Simulation summary

c-boron nitride was studied in PET-OMat-S (machine-learned potential), where its volume of the unit cell (Z = 4) equals 47.52 Å³.
monoclinic yttrium indate (YInO3) [Pm] was studied in r²SCAN, where its conventional cell volume equals 259.6 Å³ and its number of formula units Z equals 4.
Within r²SCAN+rVV10, triclinic C20H14I2N4O2 [P-1] is found to have a unit cell volume (Z = 1) of 484.7 Å³.
rhombohedral Hg2Cd3S5 [R3m] was studied in HSE06, where its volume of the unit cell (hexagonal axes) equals 770.6 Å³ and its number of formula units Z equals 3.
Within PBEsol, monoclinic silicon dioxide (SiO2) [C2/m] is found to have a unit cell volume (18 atoms) of 149.9 Å³.
Within HSE06, orthorhombic Ca2LaPt2PdSn3 [Amm2] is found to have a cell volume (18 atoms) of 408.7 Å³ and a volume per atom of 22.70 Å³.
tetragonal Ni2ZnGa2 [P4/mbm] was studied in r²SCAN, where its unit cell volume (Z = 2) equals 129.0 Å³.
tetragonal beryllium orthosilicate (Be2SiO4) [I-42d] was studied in r²SCAN, where its volume of the conventional unit cell (Z = 4) equals 227.6 Å³.
Within PBEsol, tetragonal Y2ZnMg [P4/mmm] is found to have a unit-cell volume of 96.72 Å³, a number of atoms in the cell of 4 and a volume per atom of 24.18 Å³.
Within r²SCAN+rVV10, cubic KPu3Br8 [Pm-3m] is found to have a unit cell volume of 382.2 Å³ and a number of formula units Z of 1.
Within r²SCAN, orthorhombic MoCo2Ir [Cmcm] is found to have a unit-cell volume of 201.6 Å³ and a number of atoms in the cell of 16.
Within PBEsol, tetragonal NaBSiS4 [I-4] is found to have a unit cell volume (14 atoms) of 278.5 Å³.